formula  space group  method  remark  result
CuV2(PO4)3  R-3c  r²SCAN+U  -  magnetic moment 0.00 μB/formula unit
orthoferrosilite (iron(II) metasilicate)  -  HSE06 hybrid DFT  in its own antiferromagnetic order  net moment 0.00 μB/formula unit
Bi$_{4}$La$_{2}$O$_{8}$Te  P4/mmm, #123  r²SCAN+rVV10  -  total magnetic moment 0.00 μB per formula unit
CrHg$_{7}$Cs$_{8}$H$_{8}$F$_{48}$  Cm, #8  r2SCAN meta-GGA  the magnetic order is undecided  total spin moment per formula unit 1.99 μB
Sn$_{3}$P$_{4}$  P2$_{1}$/c, #14  r2SCAN meta-GGA  -  net magnetic moment per formula unit 0.00 μB
Mn3Cl8  C2/m  r²SCAN+rVV10  the magnetic order is undecided  total magnetic moment per formula unit 3.06 μB
cubic monostrontium ruthenate  Pm$\bar{3}$m, #221  LAK  -  net moment per formula unit 2.13 μB
hexagonal SnFe$_{3}$  -  r2SCAN meta-GGA  -  total spin moment 7.99 μB/formula unit
vanadyl trifluoride  I4$_{1}$/a, #88  r2SCAN meta-GGA  -  total spin moment 0.00 μB/formula unit
TlPd$_{2}$Mg  Fm$\bar{3}$m, #225  r2SCAN meta-GGA  -  total magnetic moment 0.00 μB/formula unit
Ni$_{4}$MgAs$_{2}$  P4$_{2}$/mnm, #136  r2SCAN meta-GGA  -  net moment per formula unit 0.00 μB
FeSi-type osmium monosilicide  P2$_{1}$3, #198  HSE06 hybrid DFT  -  net moment per formula unit 0.00 μB
alpha-tin(II) selenide  -  optB86b-vdW  -  magnetic moment per formula unit 0.00 μB
LuBaTe$_{2}$  R$\bar{3}$m, #166  r2SCAN meta-GGA  -  magnetic moment 0.00 μB/formula unit
Ta$_{2}$CdHgO$_{7}$  Imma, #74  HSE06 hybrid DFT  -  magnetic moment 0.00 μB per formula unit
Mo$_{6}$ThSe$_{3}$S$_{5}$  R3, #146  r²SCAN+rVV10  -  magnetic moment 0.00 μB/formula unit